First-principles data

Q: What does r2SCAN+rVV10 give for Zr2Te5 [Pmma]?
A: The formation energy per atom is -0.83 eV atom⁻¹.

Q: What does PBEsol give for Ni2Pd2Co3Mn [No. 115]?
A: The B0 is 205 GPa.

Task: estimate the LDA result for TlAuYLi [No. 216] (remark: doubtful: the gap is so narrow that the bands may be crossed or inverted).
Answer: calculated energy band gap 0.14 eV

Q: What does r2SCAN give for the (100) surface of Y2Cu2O5 [C2/m] (22.9 Å film)?
A: The work function φ is 4.87 eV.

Task: estimate the r2SCAN result for CoMn [No. 123].
Answer: G-modulus 89 GPa and E 223 GPa

Task: estimate the r2SCAN with HSE06 band edges result for aluminum incorporated on the silicon sublattice (Al_Si) in chalcopyrite BeSiAs2.
Answer: (-/0) CTL above the VBM 0.06 eV and (-/0) CTL below the CBM 1.60 eV

Q: What does r2SCAN give for IrNi3Y2Ge4 [No. 115]?
A: The DOS(EF) (with SOC) is 0.44 per eV per atom.

Q: What does LAK give for cadmium orthosilicate [No. 164] (remark: doubtful: it includes the strain energy of another functional's geometry)?
A: The formation energy per atom is -2.09 eV atom⁻¹.